Simulation summary

compound  functional  remark  result
bixbyite Dy2O3(110) deposited on orthorhombic LaYO3(100)  r2SCAN+rVV10  -  work of separation per unit area 1.57 J/m^2; smallest cross-interface atomic separation 2.17 Å; interface dipole Δ -0.35 eV
P-62m TaN(10-10) on P-31m Ta2N(0001)  r2SCAN+rVV10  -  work of separation per unit area 5.63 J/m^2; smallest cross-interface atomic separation 2.24 Å; work function of TaN minus that of Ta2N -0.46 eV
body-centered cubic Ta(100) deposited on tetragonal MnIr(110)  r2SCAN+rVV10  -  work of separation per unit area 4.75 J/m^2; smallest cross-interface atomic separation 2.40 Å; work function of Ta minus that of MnIr -1.01 eV
rutile-type IrO2(101) deposited on α-Li2O(111)  r2SCAN+rVV10  this method failed a lab check: work of separation  work of separation per unit area 1.29 J/m^2
rhombohedral NiTiO3(0001) deposited on rhombohedral InF3(0001)  r2SCAN+rVV10  -  work of separation per unit area 1.35 J/m^2; smallest cross-interface atomic separation 1.99 Å; interface dipole Δ -1.17 eV
Fm-3m Pd(111) on P6/mmm SrPd5(10-10), fit 4  r2SCAN+rVV10  -  work of separation per unit area 2.98 J/m^2; smallest cross-interface atomic separation 2.49 Å; work function of Pd minus that of SrPd5 0.0462 eV
Tl(0001) on PtCoO2(11−20) (delafossite structure)  r2SCAN+rVV10  -  interface separation energy 1.51 J/m^2; metal–substrate work of adhesion W_a (not exceeding 2σ_metal) 0.94 J/m^2; contact angle 0 °; separation between the metal and substrate slabs 2.02 Å
P63/mmc Mg(0001) on P-3m1 SrZn2As2(0001)  r2SCAN+rVV10  this method failed a lab check: work of separation  work of separation per unit area 0.905 J/m^2
hexagonal WN(0001) deposited on face-centered cubic Pt(111)  r2SCAN+rVV10  -  work of separation per unit area 5.61 J/m^2; smallest cross-interface atomic separation 2.69 Å; work function of WN minus that of Pt -0.721 eV
cubic La2O3(110) deposited on orthorhombic Sc2Se3(001)  r2SCAN+rVV10  -  work of separation per unit area 1.24 J/m^2; smallest cross-interface atomic separation 1.92 Å; interface dipole Δ -2.22 eV
Pnma CaZrO3(001) on Pnma YScO3(001)  r2SCAN+rVV10  -  work of separation per unit area 3.22 J/m^2; smallest cross-interface atomic separation 2.08 Å; interface dipole Δ -0.116 eV
tetragonal Bi2O2Se(103) deposited on cubic GaSb(110)  r2SCAN+rVV10  -  work of separation per unit area 0.669 J/m^2; smallest cross-interface atomic separation 1.88 Å
P63mc AlN(10-10) on P-3m1 SrZn2P2(10-11)  r2SCAN+rVV10  -  work of separation per unit area 1.05 J/m^2; smallest cross-interface atomic separation 2.02 Å; interface dipole Δ 0.51 eV
cubic LaPt2(111) deposited on rhombohedral Al2O3(0001)  r2SCAN+rVV10  this method failed a lab check: work of separation  work of separation per unit area 2.43 J/m^2
monoclinic LaNbO4(110) deposited on hexagonal CdS(11-20)  r2SCAN+rVV10  -  work of separation per unit area 0.669 J/m^2; smallest cross-interface atomic separation 2.19 Å; interface dipole Δ -1.14 eV
trigonal Rb2PtC2(10-10) deposited on trigonal La2O3(01-11)  r2SCAN+rVV10  -  work of separation per unit area 0.275 J/m^2; smallest cross-interface atomic separation 2.76 Å; interface dipole Δ -0.759 eV
hexagonal Ti(10-10) deposited on hexagonal AlN(11-20), fit 2  r2SCAN+rVV10  this method failed a lab check: work of separation  work of separation per unit area 3.41 J/m^2
B2 NdCd(111) deposited on rhombohedral Sb2TeSe2(0001)  r2SCAN+rVV10  this method failed a lab check: work of separation  work of separation per unit area 2.27 J/m^2
fcc Cu(110) deposited on cubic Cu3TaS4(110), fit 3  r2SCAN+rVV10  this method failed a lab check: work of separation  work of separation per unit area 1.37 J/m^2
cubic SrO(100) deposited on monoclinic HfZrO4(001) [ferroelectric hafnia (100)]  r2SCAN+rVV10  -  work of separation per unit area 1.42 J/m^2; smallest cross-interface atomic separation 2.15 Å; interface dipole Δ -3.09 eV
orthorhombic ZnSb(100) deposited on NaCl-type KH(100)  r2SCAN+rVV10  -  work of separation per unit area 0.194 J/m^2; smallest cross-interface atomic separation 3.31 Å; interface dipole Δ 0.876 eV
hexagonal LaGa2(10-12) deposited on tetragonal SrHBr(001)  r2SCAN+rVV10  this method failed a lab check: work of separation  work of separation per unit area 0.49 J/m^2
F-43m SiC(110) on Fm-3m NaF(100)  r2SCAN+rVV10  -  work of separation per unit area 0.695 J/m^2; smallest cross-interface atomic separation 1.70 Å; interface dipole Δ 2.32 eV
cubic LaMg2(110) deposited on tetragonal CdSnAs2(110)  r2SCAN+rVV10  this method failed a lab check: work of separation  work of separation per unit area 2.21 J/m^2